At the r2SCAN level, trigonal CuSSeY (P3m1, #156) shows a S 3p-band center vs. VBM (occupied states) of -3.23 eV. According to r2SCAN, orthorhombic Ge8RuY4 (Pmm2, #25) has a PDOS(EF) of yttrium 4d orbitals per eV per atom of Y of 0.50, a PDOS(EF) of ruthenium 4d orbitals per eV per atom of Ru of 1.29, a PDOS(EF) of germanium 4s orbitals per eV per atom of Ge of 0.024 and a PDOS(EF) of germanium 4p orbitals per eV per atom of Ge of 0.34. At the mBEEF level, monoclinic BaPd2S4 (P2_1/m, #11) (remark: doubtful: it includes the strain energy of another functional's geometry) shows a formation energy of -1.00 eV per atom. At the r2SCAN level, tetragonal Al5IrZr (P4/mmm, #123) (remark: metallic, and in good metals electrons carry most of the heat) shows a ratio of bulk modulus to shear modulus of 1.61, a longitudinal wave speed cL of 6.31 km/s, a speed of sound (transverse waves) of 3.68 km/s, a Debye velocity of 4.08 km/s, a Debye temperature θD of 473 K and a minimum lattice thermal conductivity of 1.2 W m⁻¹ K⁻¹. At the r2SCAN level, tetragonal Ga4GePb4S12 (P-42_1c, #114) shows a bulk modulus of 29 GPa. At the HSE06 level, N on O's site next to Y on Ge's site in α-quartz GeO2 (P3121) (remark: N_O–Y_Ge can rearrange into a lower defect) shows a total magnetization for charge state q = 0 of 2 μ_B, a total magnetization for charge state q = -1 of 1 μ_B and a total magnetization for charge state q = -2 of 0 μ_B. According to HSE06 + SOC, rhombohedral MgN2Ti (R-3m, #166) has an a-axis Seebeck coefficient αa (undoped, T = 900 K) of 10 μV K⁻¹, an intrinsic Scc(600 K) of -772 μV K⁻¹ and an intrinsic Scc(900 K) of -463 μV K⁻¹. According to HSE06, monoclinic BiBr4Li (P2/c, #13) has a computed direct gap Eg^dir of 3.73 eV. At the HSE06 level, NaCaMn3Si5O14(OH) (P-1) shows a computed direct gap Eg^dir of 4.60 eV. At the r2SCAN level, BaLaAlO4 (P212121) (remark: signs depend on the cell's orientation) shows a Pockels coefficient r63 of 1.01 pm/V, a Pockels coefficient r52 of 0.95 pm/V and a Pockels coefficient r41 of 0.76 pm/V. At the MACE-MPA-0 (machine-learned potential) level, μ-phase Ni6Ta7 shows a lowest optical phonon frequency at Γ (imaginary shown as negative) of 56.14 cm⁻¹. According to r2SCAN, orthorhombic C4FeY2 (Ibam, #72) has a vibrational free energy F_vib at T = 50 K of 81 meV per atom, a vibrational free energy F_vib at T = 100 K of 80 meV per atom, a vibrational free energy F_vib at T = 200 K of 72 meV per atom, a vibrational free energy F_vib at T = 298 K of 57 meV per atom, a vibrational free energy F_vib at T = 600 K of -22 meV per atom and a vibrational free energy F_vib at T = 1000 K of -180 meV per atom. At the r2SCAN+rVV10 level, monoclinic CLa4N (P2/m, #10) shows a shortest La–N bond length of 2.55 Å and a shortest La–C bond length of 2.58 Å. According to r2SCAN, Sc5Rh6Ga (Immm) has a λ_dip (reflectance) of 430 nm and a dip reflectivity R_dip of 32 %. According to r2SCAN with HSE06 band edges, Se replacing P in triclinic P4RuSi4 (P1, #1) (site 1a at 0.34 0.23 0.76) has a zero-phonon transition energy for hole capture by the q = -1 defect of 1.68 eV, a reorganization energy for hole capture by the q = -1 defect of 0.55 eV, an average phonon energy for hole capture in charge state -1 of 29 meV, a HR factor S, lower limit (h⁺ capture, charge state -1) of 18.7, a classical activation energy for non-radiative capture of a hole by the defect with charge -1 of 0.58 eV and a vertical emission energy for radiative hole capture by the -1 state of 1.13 eV. According to LDA, triclinic Br4C4S3 (P-1, #2) (-1.5% biaxial strain in the (010) plane) has a computed band gap of 1.25 eV. At the r2SCAN + SOC level, n-type carriers in orthorhombic NaOH·H2O (Pbca, #61) shows a (PF/τ)_max (300 K) of 2.9 ×10¹⁰ W/(m K² s), a (PF/τ)_max (600 K) of 8.4 ×10¹⁰ W/(m K² s) and a (PF/τ)_max (900 K) of 15 ×10¹⁰ W/(m K² s). At the PBEsol level, cubic AtH4N (P-43m, #215) (remark: without LO-TO splitting) shows a top zone-centre optical mode of 3081 cm⁻¹. At the r2SCAN level, triclinic C5Co3Sr4 (P-1, #2) shows a Néel temperature TN of 186 K, a TMF of 788 K, an asymptotic Curie temperature of 200 K, a width of the magnon spectrum of 577 meV, a max. magnon speed of 45 km/s and a slowest spin-wave velocity vsw of 13 km/s. According to PBEsol, monoclinic CoGe2Ir (P2_1, #4) (+0.8% uniaxial strain along [001]) has a cell volume per atom of 13.4 A^3/atom. According to r2SCAN, monoclinic LaO6RhSr2 (P2_1/c, #14) has a shortest Rh–O bond length of 1.96 Å, a shortest La–O bond length of 2.35 Å and a shortest Sr–O bond length of 2.54 Å. According to r2SCAN, Pt4SeS3 (P-4m2) has a shortest Pt–S bond length of 2.33 Å and a shortest Pt–Se bond length of 2.42 Å. According to HSE06 + SOC, n-type carriers in cubic BaLa2O4 (Fd-3m, #227) has a maximum power factor divided by relaxation time at 300 K with a Seebeck coefficient magnitude of at least 100 μV/K of 2.8 ×10¹⁰ W/(m K² s) and a maximum power factor divided by relaxation time at 600 K with a Seebeck coefficient magnitude of at least 100 μV/K of 12 ×10¹⁰ W/(m K² s). At the r2SCAN level, orthorhombic CaMg2Se3 (Immm, #71) shows a convex hull distance ΔE_hull of 38 meV per atom, an atomisation energy per atom of 3.90 eV per atom and a density of 4.02 g/cm³.